Calculated properties

PET-MAD-S 1.6 (machine-learned potential) gives Ba3Sr5Pb16 (space group Pm) a unit cell volume of 850.3 Å³ and a number of formula units Z of 1. DFT-PBEsol gives SrSbS4 (space group P-1) a unit cell volume (Z = 2) of 296.7 Å³. r2SCAN+U predicts that K2HgNiF6 (space group Fm-3m) has a unit cell volume of 616.4 Å³, a number of atoms in the cell of 40 and a volume per atom of 15.41 Å³. PET-OMat-S (machine-learned potential) gives Mg2CdHgSe4 (space group I-42m) a unit cell volume (16 atoms) of 457.3 Å³ and a volume per atom of 28.58 Å³. MACE-MPA-0 (machine-learned potential) gives CdZn2HgSTe3 (space group Amm2) a cell volume V of 486.9 Å³ and a number of formula units Z of 2. r2SCAN+rVV10 predicts that Ge3Sn2C3 (space group P-6m2) has a volume of the conventional unit cell (8 atoms) of 169.9 Å³ and a volume per atom of 21.24 Å³. DFT-PBE predicts that Hf3TiN4 (space group Pm-3m) has a volume of the conventional unit cell of 89.45 Å³ and a number of formula units Z of 1. DFT (r2SCAN) predicts that Hf2Ni2Rh4C (space group I4/mmm) has a volume of the unit cell (Z = 2) of 240.8 Å³. r2SCAN+rVV10 predicts that UNBr (space group I4/mmm) has a unit cell volume (12 atoms) of 283.0 Å³. DFT (r2SCAN) predicts that Ti2Nb3Mo4 (space group P-3m1) has a volume of the unit cell of 148.0 Å³ and a number of atoms in the cell of 9. r2SCAN+D3(BJ) predicts that Pt5In (space group P-62m) has a unit cell volume of 94.45 Å³, a number of atoms in the cell of 6 and a volume per atom of 15.74 Å³. rev-vdW-DF2 gives PtPdCuSn (space group I-4m2) a unit cell volume of 128.5 Å³, a number of formula units Z of 2 and a volume per atom of 16.06 Å³.